Computed values

Formula, Space group, Functional, Density of states within about 0.4 eV of the Fermi level [states/eV per atom]
Ag3GaBi3S8, #166, r2SCAN+D3(BJ)-ATM, 0.272